DFT results

When CaMnO2 [No. 123] (magnetic ordering: 90° spiral) is calculated with PBEsol, the magnetization M is 0.0 μB/atom.
We ran r2SCAN+rVV10 on ordered Cs0.5Rb1.5AuP [No. 6] and found that its formation energy per atom is -0.6 eV per atom.
When BaPdO3 [No. 12] is calculated with PBEsol, the εs is 18.
When rhombohedral SrCN2 (01-12) grown on cubic Lu2Ti2O7 (110) is calculated with r2SCAN+rVV10 with HSE06 band edges, the valence band discontinuity ΔEv (positive if higher in SrCN2) is 1.50 eV and the conduction band discontinuity ΔEc (positive if higher in SrCN2) is 1.63 eV.